TiTaC2 [P4/mmm, tetragonal] was studied in PBEsol+DMFT at 600 K with a fixed double counting, paramagnetic, where its DMFT spectral gap in the paramagnetic state equals 0.0 eV, its DMFT mass enhancement equals 1.05, its electronic specific heat coefficient γ per formula unit from dynamical mean-field theory equals 2.9 mJ/(mol K²), its largest equal-time local moment ⟨m_z²⟩^(1/2) from dynamical mean-field theory (DMFT) equals 1.50 Bohr magnetons and its largest long-time local moment (z component, paramagnetic DMFT) equals 0.00 Bohr magnetons.
LiInSe2 [R-3m, rhombohedral] was studied in r²SCAN, where its electron effective mass for density of states calculations equals 0.89 mₑ, its conduction-band effective DOS at 300 K equals 2.1e+19 per cm³, its E_CB2 − E_CB1 equals 2.68 eV, its hole effective mass equals 0.67 mₑ, its hole DOS mass mdh equals 3.7 mₑ and its effective density of states for holes at T = 300 K equals 1.8e+20 per cm³.
double perovskite Cs2LiLuCl6 was studied in GGA-PBEsol, where its lowest zone-centre optic mode frequency (negative when imaginary) equals 48.26 cm^-1.
Within r²SCAN, Cu2HfTe2S [C2/m, monoclinic] is found to have a r²SCAN energy gap without spin-orbit interaction of 0.56 eV.
Within r²SCAN, Zr2W4Al3C3 [C2/c, monoclinic] is found to have a 11 component of the elastic stiffness tensor in Voigt notation of 381 GPa, a 12 component of the elastic stiffness tensor in Voigt notation of 87.9 GPa, a 13 component of the elastic stiffness tensor in Voigt notation of 135 GPa, a 22 component of the elastic stiffness tensor in Voigt notation of 362 GPa, a 23 component of the elastic stiffness tensor in Voigt notation of 136 GPa and a 33 component of the elastic stiffness tensor in Voigt notation of 377 GPa.
Hf2Si [I4/mcm, tetragonal] (+1.5% axial strain in the [100] direction) was studied in OFR2, where its V/N equals 18 Å³ per atom.
TaP2NCl12 [C2/c, monoclinic] was studied in r2SCAN+rVV10, where its electric field gradient Vzz at N equals 6.69 ×10²¹ V/m², its electric field gradient asymmetry η at the nitrogen nucleus equals 0.17, its absolute value of the nuclear quadrupole coupling constant of nitrogen equals 3.31 MHz and its highest zero-field quadrupole resonance frequency of the N nuclei equals 2.62 MHz.
A (100)-oriented surface of Li2Ga2GeS6 [Fdd2, orthorhombic] was studied in r²SCAN, where its surface energy equals 0.5 J/m2.